Crystal & Space group & Functional & Result \\
\hline
Cl6 Cs3 Sc1 & C2/c & r2SCAN+rVV10 & NN Sc–Cl separation 2.48 Å; NN Cs–Cl separation 3.34 Å \\
Ce2AmN3 & Immm & r2SCAN meta-GGA & NN Ce–N separation 2.48 Å; NN Am–N separation 2.54 Å \\
Ba2 Hf1 Np1 O6 & C2/m & r2SCAN meta-GGA & NN Hf–O separation 2.09 Å; NN Np–O separation 2.24 Å; NN Ba–O separation 2.73 Å \\
magnesium manganite & Cm & r2SCAN+U & NN Mn–O separation 1.89 Å; NN Mg–O separation 1.96 Å \\
CoCu14Al & Amm2 & r2SCAN meta-GGA & distance between nearest copper atoms 2.51 Å; NN Co–Al separation 2.52 Å \\
Fe8 Mg1 Sc3 & R3m & r2SCAN meta-GGA & distance between nearest iron atoms 2.47 Å; NN Sc–Fe separation 2.91 Å; NN Mg–Fe separation 2.92 Å \\
Co4 Fe1 Ge1 & C2/m & r2SCAN meta-GGA & distance between nearest cobalt atoms 2.42 Å; NN Fe–Co separation 2.45 Å; NN Co–Ge separation 2.46 Å \\
Pd6 Sb1 Ti1 & P4/mmm & r2SCAN meta-GGA & distance between nearest palladium atoms 2.71 Å; NN Ti–Pd separation 2.74 Å; NN Pd–Sb separation 2.81 Å \\
In3 Mg2 Pd2 & C2/m & r2SCAN meta-GGA & NN Pd–In separation 2.68 Å; NN Mg–Pd separation 2.80 Å \\
Al1 Ge2 Y2 & Immm & r2SCAN meta-GGA & distance between nearest germanium atoms 2.60 Å; NN Al–Ge separation 2.66 Å; NN Y–Ge separation 3.03 Å \\
Fe2GaSi & P4/mmm & r2SCAN meta-GGA & NN Fe–Si separation 2.36 Å; NN Fe–Ga separation 2.47 Å \\
Co1 Rh2 Se4 & C2/m & r2SCAN meta-GGA & NN Rh–Se separation 2.47 Å; NN Co–Se separation 2.54 Å \\
Br2 Cl3 Cs5 & C2/m & r2SCAN+rVV10 & NN Cs–Cl separation 3.31 Å; NN Cs–Br separation 3.70 Å \\
K3 Po3 Se1 Ta1 & R3m & r2SCAN+rVV10 & NN Ta–Se separation 2.37 Å; NN Ta–Po separation 2.73 Å; NN K–Se separation 3.23 Å \\
Cd1 Cu1 Lu1 Pd1 & F-43m & r2SCAN meta-GGA & NN Cu–Cd separation 2.85 Å; NN Lu–Pd separation 2.85 Å; NN Pd–Cd separation 2.85 Å \\
Rb4Zr3Te16 & C2/c & r2SCAN+rVV10 & distance between nearest tellurium atoms 2.78 Å; NN Zr–Te separation 2.91 Å; NN Rb–Te separation 3.61 Å \\
F6 Mn1 Na1 Rb2 & I4/mmm & r2SCAN+U & NN Mn–F separation 1.87 Å; NN Na–F separation 2.25 Å; NN Rb–F separation 2.94 Å \\
Co1 Sb3 Zr5 & P6_3/mcm & r2SCAN meta-GGA & NN Zr–Co separation 2.62 Å; distance between nearest zirconium atoms 2.89 Å; NN Zr–Sb separation 2.96 Å \\
KLiWO4 & Cc & r2SCAN meta-GGA & NN W–O separation 1.78 Å; NN Li–O separation 1.90 Å; NN K–O separation 2.74 Å \\
Ag1 Pd2 Sc2 & P4/mbm & r2SCAN meta-GGA & NN Sc–Pd separation 2.68 Å; NN Pd–Ag separation 2.90 Å \\
PdVS2 & P-6m2 & r2SCAN meta-GGA & NN Pd–S separation 2.29 Å; NN V–S separation 2.32 Å \\
Pb3Ga3Ge2SbO14 & P321 & r2SCAN meta-GGA & NN Ge–O separation 1.72 Å; NN Ga–O separation 1.84 Å; NN Sb–O separation 1.98 Å; NN Pb–O separation 2.51 Å \\
Cu1 Gd2 Na1 S4 & Cmcm & r2SCAN meta-GGA & NN Cu–S separation 2.32 Å; NN Gd–S separation 2.73 Å; NN Na–S separation 2.97 Å \\
Co1 Ni1 O6 Pr2 & R-3 & r2SCAN+U & NN Co–O separation 1.90 Å; NN Ni–O separation 2.00 Å; NN Pr–O separation 2.40 Å \\
Pt2 Y4 Zn5 & P2/m & r2SCAN meta-GGA & distance between nearest zinc atoms 2.58 Å; NN Pt–Zn separation 2.68 Å; NN Y–Pt separation 2.80 Å \\
CsOH & P21/m & r2SCAN+rVV10 & NN O–H separation 0.96 Å; NN Cs–O separation 2.89 Å \\
Al2 Pt3 Ti1 & Pmmm & r2SCAN meta-GGA & NN Pt–Al separation 2.61 Å; distance between nearest titanium atoms 2.76 Å \\
Al1 Ga1 Mg1 Zr1 & Pmmm & r2SCAN meta-GGA & NN Mg–Ga separation 2.92 Å; NN Zr–Al separation 2.92 Å \\
Pt3 Rh1 Sc4 & P4/mmm & r2SCAN meta-GGA & NN Sc–Pt separation 2.83 Å; NN Sc–Rh separation 2.83 Å \\
Ag4 Ir1 Mg5 & P4/mmm & r2SCAN meta-GGA & NN Mg–Ir separation 2.69 Å; NN Mg–Ag separation 2.85 Å \\
Cs1 Cu2 Gd1 P2 & P-3m1 & r2SCAN meta-GGA & NN Cu–P separation 2.33 Å; NN Gd–P separation 2.95 Å; NN Cs–Cu separation 3.65 Å \\
Mn1 O8 Pb1 Se2 & R32 & r2SCAN+U & NN Se–O separation 1.65 Å; NN Mn–O separation 2.21 Å; NN Pb–O separation 2.88 Å \\